Computed values

According to mBEEF, orthorhombic Hf₄SSeZr₂ in Amm2 has a unit cell volume of 306.0 Å³ and a number of atoms in the cell of 16.
According to PBEsol, tetragonal CNbNi in P4/mmm has a volume of the unit cell of 99.90 Å³, a number of formula units Z of 3 and a volume per atom of 11.10 Å³.
According to HSE06, monoclinic AgSn₂ in C2/m has a conventional cell volume of 285.8 Å³ and a number of formula units Z of 4.
According to PET-OMat-S (machine-learned potential), β-Sn in I4₁/amd has a unit cell volume (4 atoms) of 113.8 Å³.